Simulation summary

According to HSE06, ScAl₂CON (space group R3̄m) has a computed band gap of 1.1 eV.
At the r2SCAN+rVV10 shifted to the HSE06 gap level, Ce(NH₃)₃Cl₃ (space group P1̄) shows a refractive index at 589 nm (at 46° from c) of 1.56, a refractive index at 589 nm (at 28° from b) of 1.56 and a refractive index at 589 nm (at 42° from a) of 1.57.
At the r²SCAN level, W₂C (space group I4/mcm) shows a density of 17.66 g/cm³, an energy above competing phases of 541 meV/atom, a cohesive energy of 7.43 eV/atom and a states at Fermi level of 0.48 per eV per atom. In the lab, W2C (close-packed hexagonal, P63/mmc) shows a density of 17.2 g/cm³. In the lab, W2C (hexagonal) shows a cohesive energy of 8.44 eV per atom (atomization energy from thermochemical data at 298 K).
At the r2SCAN+rVV10 level, Rb₈O₃I₂ (space group C2/m) shows a field gradient Vzz (I) of -2.49 ×10²¹ V/m², a field gradient's asymmetry (I) of 0.54, a quadrupole coupling size (I) of 41.4 MHz and a highest NQR line (I) of 11.8 MHz.
At the r²SCAN level, Rb₂Ni₃NpS₆ (space group Fmmm) shows an other spins edge below the valence band top of 0.23 eV and an other spins edge above the conduction band bottom of 0.32 eV.
At the HSE06 + SOC level, holes in wurtzite AlSb (space group P63mc) shows a Seebeck coefficient at 600 K (doping 1e+18 per cm³) of 486 μV/K, a Seebeck coefficient at 600 K (doping 1e+19 per cm³) of 296 μV/K and a Seebeck coefficient at 600 K (doping 1e+20 per cm³) of 146 μV/K.
According to r2SCAN+rVV10, LaIn2Bi2 (space group Cmcm) has a nearest neighbours (Bi–Bi) of 3.26 Å, a nearest neighbours (In–In) of 3.26 Å and a nearest neighbours (La–Bi) of 3.33 Å.
At the r²SCAN level, ZrTiCuZn (space group Pma2) shows a density of 6.81 g/cm³.